DFT results

r2SCAN predicts that NbWIrPt (space group Pmmm) has a 5d-projected electron count per Pt site in the occupied bands of 8.7 and a Pt 5d-band center vs. E_F (occupied states) of -4.47 eV. r2SCAN gives GdTiO3Cl (space group C2/m, no. 12) a 2p-projected electron count per O site in the occupied bands of 4.9, a normalized first moment of the occupied O 2p projected density of states about the VBM of -1.80 eV, a 3p-projected electron count per Cl site in the occupied bands of 5.5 and a normalized first moment of the occupied Cl 3p projected density of states about the VBM of -1.66 eV. r2SCAN predicts that Bi3ScO7 (space group C222_1, no. 20) has a 2p-projected electron count per O site in the occupied bands of 5.0 and an O 2p-band center vs. E_F (occupied states) of -3.09 eV. r2SCAN gives Hf4Co3Rh (space group R-3m, no. 166) a 5d-projected electron count per Hf site in the occupied bands of 3.1, a Hf 5d-band center vs. E_F (occupied states) of -2.77 eV, a 3d-projected electron count per Co site in the occupied bands of 7.7, a Co 3d-band center vs. E_F (occupied states) of -2.59 eV, a 4d-projected electron count per Rh site in the occupied bands of 8.2 and a Rh 4d-band center vs. E_F (occupied states) of -3.66 eV. r2SCAN gives WAl5 (space group R-3c, no. 167) a 5d-projected electron count per W site in the occupied bands of 5.5, a W 5d-band center vs. E_F (occupied states) of -2.60 eV, a 3p-projected electron count per Al site in the occupied bands of 2.1 and an Al 3p-band center vs. E_F (occupied states) of -4.75 eV. r²SCAN+U+rVV10 gives KCdCoCl5 (space group C2/c) a 3p-projected electron count per Cl site in the occupied bands of 5.7 and a normalized first moment of the occupied Cl 3p projected density of states about the VBM of -1.66 eV. r2SCAN gives Y3Ga5O12 garnet a 4d-projected electron count per Y site in the occupied bands of 1.1, a normalized first moment of the occupied Y 4d projected density of states about the VBM of -2.27 eV, a 4s-projected electron count per Ga site in the occupied bands of 0.5, a normalized first moment of the occupied Ga 4s projected density of states about the VBM of -5.08 eV, a 4p-projected electron count per Ga site in the occupied bands of 0.8 and a normalized first moment of the occupied Ga 4p projected density of states about the VBM of -2.95 eV. r2SCAN predicts that Ba2Sr7Ca3 (space group P2/m) has a 5p-projected electron count per Ba site in the occupied bands of 6.0 and a Ba 5p-band center vs. E_F (occupied states) of -14.77 eV. r2SCAN predicts that TiAu3Al (space group Pm-3m, no. 221) has a 3d-projected electron count per Ti site in the occupied bands of 2.9, a Ti 3d-band center vs. E_F (occupied states) of -1.93 eV, a 5d-projected electron count per Au site in the occupied bands of 9.6, an Au 5d-band center vs. E_F (occupied states) of -5.03 eV, a 3p-projected electron count per Al site in the occupied bands of 2.7 and an Al 3p-band center vs. E_F (occupied states) of -3.88 eV. r²SCAN+rVV10 gives SmSbTe (space group P4/nmm) a 5d-projected electron count per Sm site in the occupied bands of 2.1, a 5s-projected electron count per Sb site in the occupied bands of 1.7, a Sb 5s-band center vs. E_F (occupied states) of -9.16 eV, a 5p-projected electron count per Sb site in the occupied bands of 3.4, a Sb 5p-band center vs. E_F (occupied states) of -2.78 eV and a 5s-projected electron count per Te site in the occupied bands of 1.7. r2SCAN predicts that ZnTeO4 (space group Pbcn, no. 60) has a 2p-projected electron count per O site in the occupied bands of 5.1 and a normalized first moment of the occupied O 2p projected density of states about the VBM of -3.25 eV. r²SCAN+rVV10 gives C8H11Cl2N3O4 (space group P-1, no. 2) a 2p-projected electron count per N site in the occupied bands of 3.9, a normalized first moment of the occupied N 2p projected density of states about the VBM of -5.01 eV, a 3p-projected electron count per Cl site in the occupied bands of 5.1 and a normalized first moment of the occupied Cl 3p projected density of states about the VBM of -2.77 eV. r2SCAN predicts that SrB12Cl12 (space group P31c) has a 2p-projected electron count per B site in the occupied bands of 2.3, a 3p-projected electron count per Cl site in the occupied bands of 5.3 and a normalized first moment of the occupied Cl 3p projected density of states about the VBM of -2.56 eV. r²SCAN+rVV10 predicts that Mg(ClO4)2·4H2O (space group C2/m) has a 1s-projected electron count per H site in the occupied bands of 0.3, a normalized first moment of the occupied H 1s projected density of states about the VBM of -6.61 eV, a 3p-projected electron count per Cl site in the occupied bands of 1.4, a normalized first moment of the occupied Cl 3p projected density of states about the VBM of -7.24 eV, a 2p-projected electron count per O site in the occupied bands of 4.9 and a normalized first moment of the occupied O 2p projected density of states about the VBM of -2.89 eV. r2SCAN predicts that Pt6ZnIn (space group P4/mmm, no. 123) has a 5d-projected electron count per Pt site in the occupied bands of 9.0, a Pt 5d-band center vs. E_F (occupied states) of -3.23 eV, a 3d-projected electron count per Zn site in the occupied bands of 10, a Zn 3d-band center vs. E_F (occupied states) of -7.04 eV, a 5s-projected electron count per In site in the occupied bands of 1.2 and an In 5s-band center vs. E_F (occupied states) of -6.49 eV. r2SCAN gives Ba2Pd2Sn (space group C2/c, no. 15) a 5p-projected electron count per Ba site in the occupied bands of 6.0, a Ba 5p-band center vs. E_F (occupied states) of -13.94 eV, a 4d-projected electron count per Pd site in the occupied bands of 9.5, a Pd 4d-band center vs. E_F (occupied states) of -2.80 eV, a 5s-projected electron count per Sn site in the occupied bands of 1.6 and a Sn 5s-band center vs. E_F (occupied states) of -7.28 eV. r2SCAN predicts that Sr2Pd6P (space group C2/m, no. 12) has a 4d-projected electron count per Pd site in the occupied bands of 9.4, a Pd 4d-band center vs. E_F (occupied states) of -2.90 eV, a 3p-projected electron count per P site in the occupied bands of 3.6 and a P 3p-band center vs. E_F (occupied states) of -4.89 eV. r2SCAN gives AgIn2Ga2 (space group P4/mbm, no. 127) a 4s-projected electron count per Ga site in the occupied bands of 1.2, a Ga 4s-band center vs. E_F (occupied states) of -5.94 eV, a 4p-projected electron count per Ga site in the occupied bands of 2.1 and a Ga 4p-band center vs. E_F (occupied states) of -3.64 eV. r²SCAN+rVV10 gives Hf3Bi2Te2 (space group C2/m, no. 12) a 5d-projected electron count per Hf site in the occupied bands of 3.0, a Hf 5d-band center vs. E_F (occupied states) of -2.58 eV, a 6s-projected electron count per Bi site in the occupied bands of 1.7, a Bi 6s-band center vs. E_F (occupied states) of -11.25 eV, a 6p-projected electron count per Bi site in the occupied bands of 3.5 and a Bi 6p-band center vs. E_F (occupied states) of -2.87 eV. r²SCAN+rVV10 predicts that (C8H12N2)(C2H2O4) (space group P-1, no. 2) has a 2p-projected electron count per N site in the occupied bands of 3.5 and a normalized first moment of the occupied N 2p projected density of states about the VBM of -4.18 eV. r²SCAN+U gives Ba2FeReO6 (space group I4/mmm, no. 139) a 2p-projected electron count per O site in the occupied bands of 5.0 and an O 2p-band center vs. E_F (occupied states) of -4.53 eV. r2SCAN gives Sc6FeP2 (space group Pmc2_1, no. 26) a 3d-projected electron count per Sc site in the occupied bands of 1.9, a Sc 3d-band center vs. E_F (occupied states) of -1.83 eV, a 3d-projected electron count per Fe site in the occupied bands of 6.8, a Fe 3d-band center vs. E_F (occupied states) of -2.41 eV, a 3p-projected electron count per P site in the occupied bands of 4.2 and a P 3p-band center vs. E_F (occupied states) of -3.80 eV. r²SCAN+rVV10 gives Rb2TcI4Cl2 (space group C2/m, no. 12) a 3p-projected electron count per Cl site in the occupied bands of 5.5 and a normalized first moment of the occupied Cl 3p projected density of states about the VBM of -2.78 eV. r2SCAN predicts that CeIr3Si2 (space group Imma, no. 74) has a 3p-projected electron count per Si site in the occupied bands of 2.7 and a Si 3p-band center vs. E_F (occupied states) of -4.90 eV. r²SCAN+rVV10 predicts that C8H5NO5 (space group P2_1/c, no. 14) has a 2p-projected electron count per N site in the occupied bands of 1.9 and a normalized first moment of the occupied N 2p projected density of states about the VBM of -8.06 eV. r²SCAN+U+rVV10 predicts that MoI3 (space group P63/mcm) has a 4d-projected electron count per Mo site in the occupied bands of 4.8, a normalized first moment of the occupied Mo 4d projected density of states about the VBM of -2.79 eV, a 5p-projected electron count per I site in the occupied bands of 5.2 and a normalized first moment of the occupied I 5p projected density of states about the VBM of -1.89 eV. r2SCAN gives Cr2Pd9Pt (space group P4/mmm, no. 123) a 3d-projected electron count per Cr site in the occupied bands of 4.8, a Cr 3d-band center vs. E_F (occupied states) of -1.91 eV, a 4d-projected electron count per Pd site in the occupied bands of 9.3, a Pd 4d-band center vs. E_F (occupied states) of -2.78 eV, a 5d-projected electron count per Pt site in the occupied bands of 9.0 and a Pt 5d-band center vs. E_F (occupied states) of -2.77 eV. r2SCAN predicts that ZrNb2Ga2 (space group P4/mbm, no. 127) has a 4p-projected electron count per Ga site in the occupied bands of 2.3 and a Ga 4p-band center vs. E_F (occupied states) of -2.52 eV. r2SCAN predicts that YNiPdGe2 (space group I-4m2, no. 119) has a 4s-projected electron count per Ge site in the occupied bands of 1.4, a Ge 4s-band center vs. E_F (occupied states) of -9.40 eV, a 4p-projected electron count per Ge site in the occupied bands of 3.0 and a Ge 4p-band center vs. E_F (occupied states) of -3.59 eV. r2SCAN predicts that antiperovskite Ho3AlC has a 5d-projected electron count per Ho site in the occupied bands of 1.9, a Ho 5d-band center vs. E_F (occupied states) of -1.78 eV, a 3p-projected electron count per Al site in the occupied bands of 2.6, an Al 3p-band center vs. E_F (occupied states) of -1.04 eV, a 2p-projected electron count per C site in the occupied bands of 3.3 and a C 2p-band center vs. E_F (occupied states) of -1.90 eV. r2SCAN predicts that CoNi2Pt (space group P4/mmm, no. 123) has a 3d-projected electron count per Co site in the occupied bands of 7.7, a Co 3d-band center vs. E_F (occupied states) of -2.78 eV, a 3d-projected electron count per Ni site in the occupied bands of 8.8, a Ni 3d-band center vs. E_F (occupied states) of -2.27 eV, a 5d-projected electron count per Pt site in the occupied bands of 9.0 and a Pt 5d-band center vs. E_F (occupied states) of -4.12 eV. r2SCAN gives LaMgPt (space group P2_1/m, no. 11) a 5d-projected electron count per La site in the occupied bands of 2.4, a La 5d-band center vs. E_F (occupied states) of -2.43 eV, a 4f-projected electron count per La site in the occupied bands of 0.2, a La 4f-band center vs. E_F (occupied states) of -2.08 eV, a 5d-projected electron count per Pt site in the occupied bands of 9.1 and a Pt 5d-band center vs. E_F (occupied states) of -3.47 eV.